DFT results

At the r2SCAN+rVV10 level, C8H16HgN6S2 [C2/c, monoclinic] shows a theoretical smallest direct gap including spin–orbit coupling (SOC) of 3.83 eV. According to r2SCAN+rVV10, HfAc2Rb2S6 [C2/m, monoclinic] has a theoretical smallest direct gap including spin–orbit coupling (SOC) of 2.78 eV. At the r2SCAN level, Au2SrBa4O8 [I4/mmm, tetragonal] shows a theoretical smallest direct gap including spin–orbit coupling (SOC) of 1.62 eV.